chopinite trimagnesium phosphate (P21/c, No. 14)
functional: DFT (r2SCAN)
bulk over shear modulus: 1.55
longitudinal sound speed: 7.53 km/s
transverse sound speed: 4.43 km/s
mean sound speed: 4.91 km/s
Debye temperature: 658 K
minimum lattice thermal conductivity: 1.8 W/(m K)

MgZn2BeO4 (I-42m, No. 121)
functional: DFT (r2SCAN)
bulk over shear modulus: 2.57
longitudinal sound speed: 7.24 km/s
transverse sound speed: 3.67 km/s
mean sound speed: 4.11 km/s
Debye temperature: 562 K
minimum lattice thermal conductivity: 1.7 W/(m K)

Y2PtCu3 (Pmm2, No. 25)
functional: DFT (r2SCAN)
remark: metallic, and in good metals electrons carry most of the heat
bulk over shear modulus: 4.78
longitudinal sound speed: 3.89 km/s
transverse sound speed: 1.57 km/s
mean sound speed: 1.78 km/s
Debye temperature: 200 K
minimum lattice thermal conductivity: 0.55 W/(m K)

SrScF5 (Immm, No. 71)
functional: DFT (r2SCAN)
bulk over shear modulus: 2.59
longitudinal sound speed: 5.76 km/s
transverse sound speed: 2.91 km/s
mean sound speed: 3.26 km/s
Debye temperature: 374 K
minimum lattice thermal conductivity: 0.96 W/(m K)

C15 erbium dialuminide
functional: DFT (r2SCAN)
remark: metallic, and in good metals electrons carry most of the heat
bulk over shear modulus: 1.27
longitudinal sound speed: 5.41 km/s
transverse sound speed: 3.35 km/s
mean sound speed: 3.69 km/s
Debye temperature: 408 K
minimum lattice thermal conductivity: 0.93 W/(m K)

Au4InSb3 (Cmmm, No. 65)
functional: DFT (r2SCAN)
remark: metallic, and in good metals electrons carry most of the heat
bulk over shear modulus: 4.42
longitudinal sound speed: 3.16 km/s
transverse sound speed: 1.32 km/s
mean sound speed: 1.49 km/s
Debye temperature: 156 K
minimum lattice thermal conductivity: 0.40 W/(m K)

Sn5Sb4Te (Immm, No. 71)
functional: r2SCAN+rVV10
remark: metallic, and in good metals electrons carry most of the heat
bulk over shear modulus: 2.05
longitudinal sound speed: 3.72 km/s
transverse sound speed: 2.02 km/s
mean sound speed: 2.26 km/s
Debye temperature: 219 K
minimum lattice thermal conductivity: 0.46 W/(m K)

Sc12Co6Pd (Im-3, No. 204)
functional: DFT (r2SCAN)
remark: metallic, and in good metals electrons carry most of the heat
bulk over shear modulus: 3.46
longitudinal sound speed: 4.73 km/s
transverse sound speed: 2.16 km/s
mean sound speed: 2.44 km/s
Debye temperature: 274 K
minimum lattice thermal conductivity: 0.72 W/(m K)

LaAg5F8 (I-4m2, No. 119)
functional: DFT (r2SCAN)
bulk over shear modulus: 8.64
longitudinal sound speed: 3.67 km/s
transverse sound speed: 1.16 km/s
mean sound speed: 1.32 km/s
Debye temperature: 159 K
minimum lattice thermal conductivity: 0.54 W/(m K)

CrMoF5 (P21/c)
functional: r2SCAN+U
bulk over shear modulus: 2.08
longitudinal sound speed: 4.01 km/s
transverse sound speed: 2.17 km/s
mean sound speed: 2.42 km/s
Debye temperature: 294 K
minimum lattice thermal conductivity: 0.77 W/(m K)

Ti3NbSn2 (Cmmm, No. 65)
functional: DFT (r2SCAN)
remark: metallic, and in good metals electrons carry most of the heat
bulk over shear modulus: 2.29
longitudinal sound speed: 5.25 km/s
transverse sound speed: 2.76 km/s
mean sound speed: 3.09 km/s
Debye temperature: 348 K
minimum lattice thermal conductivity: 0.86 W/(m K)

Au2NbVS4 (P-6m2, No. 187)
functional: DFT (r2SCAN)
bulk over shear modulus: 2.01
longitudinal sound speed: 4.62 km/s
transverse sound speed: 2.53 km/s
mean sound speed: 2.82 km/s
Debye temperature: 319 K
minimum lattice thermal conductivity: 0.78 W/(m K)

Sr2AgAl7 (P4mm, No. 99)
functional: DFT (r2SCAN)
remark: metallic, and in good metals electrons carry most of the heat
bulk over shear modulus: 1.51
longitudinal sound speed: 5.71 km/s
transverse sound speed: 3.39 km/s
mean sound speed: 3.75 km/s
Debye temperature: 400 K
minimum lattice thermal conductivity: 0.89 W/(m K)

PbSnTe2 (R-3m, No. 166)
functional: r2SCAN+rVV10
bulk over shear modulus: 1.53
longitudinal sound speed: 3.41 km/s
transverse sound speed: 2.01 km/s
mean sound speed: 2.23 km/s
Debye temperature: 207 K
minimum lattice thermal conductivity: 0.40 W/(m K)
experiment: Pb0.50Sn0.50Te (alloy, NaCl type, Fm-3m): Debye temperature 181.7 K (6.8e+19 carriers per cm³, from elastic constants)

eta-Ti4Fe2O
functional: DFT (r2SCAN)
remark: metallic, and in good metals electrons carry most of the heat
bulk over shear modulus: 1.50
longitudinal sound speed: 7.17 km/s
transverse sound speed: 4.26 km/s
mean sound speed: 4.72 km/s
Debye temperature: 598 K
minimum lattice thermal conductivity: 1.6 W/(m K)

V2RhIr5 (Amm2, No. 38)
functional: DFT (r2SCAN)
remark: metallic, and in good metals electrons carry most of the heat
bulk over shear modulus: 1.77
longitudinal sound speed: 5.80 km/s
transverse sound speed: 3.29 km/s
mean sound speed: 3.66 km/s
Debye temperature: 455 K
minimum lattice thermal conductivity: 1.2 W/(m K)

beta-lithium phosphate
functional: DFT (r2SCAN)
bulk over shear modulus: 1.69
longitudinal sound speed: 7.42 km/s
transverse sound speed: 4.27 km/s
mean sound speed: 4.74 km/s
Debye temperature: 665 K
minimum lattice thermal conductivity: 2.0 W/(m K)

CuSb2Xe4F20 (I-4, No. 82)
functional: r2SCAN+rVV10
bulk over shear modulus: 2.10
longitudinal sound speed: 2.57 km/s
transverse sound speed: 1.39 km/s
mean sound speed: 1.55 km/s
Debye temperature: 177 K
minimum lattice thermal conductivity: 0.44 W/(m K)

TiPd3In (C2/c)
functional: DFT (r2SCAN)
remark: metallic, and in good metals electrons carry most of the heat
bulk over shear modulus: 3.33
longitudinal sound speed: 4.76 km/s
transverse sound speed: 2.20 km/s
mean sound speed: 2.48 km/s
Debye temperature: 294 K
minimum lattice thermal conductivity: 0.81 W/(m K)

Co5ZnGa4 (P4/mmm, No. 123)
functional: DFT (r2SCAN)
remark: metallic, and in good metals electrons carry most of the heat
bulk over shear modulus: 1.68
longitudinal sound speed: 5.62 km/s
transverse sound speed: 3.24 km/s
mean sound speed: 3.59 km/s
Debye temperature: 471 K
minimum lattice thermal conductivity: 1.3 W/(m K)

chalcopyrite silver aluminium selenide (I-42d, No. 122)
functional: DFT (r2SCAN)
bulk over shear modulus: 3.35
longitudinal sound speed: 4.09 km/s
transverse sound speed: 1.89 km/s
mean sound speed: 2.13 km/s
Debye temperature: 218 K
minimum lattice thermal conductivity: 0.52 W/(m K)

NbVFe4 (F-43m, No. 216)
functional: DFT (r2SCAN)
remark: metallic, and in good metals electrons carry most of the heat
bulk over shear modulus: 1.72
longitudinal sound speed: 5.67 km/s
transverse sound speed: 3.24 km/s
mean sound speed: 3.60 km/s
Debye temperature: 456 K
minimum lattice thermal conductivity: 1.2 W/(m K)